Computed values

PBEsol run on Ti4La4CaO15 (P-3c1) finished: magnetic moment per formula unit = 0.00 μB